PBEsol on HSE06 bands+SOC predicts that trigonal ZrLi2N2 (P-3m1) (-0.8% (0001) biaxial strain) (remark: doubtful) has a μ_e at 300 K (⊥ strained plane) of 16.20 cm²/Vs.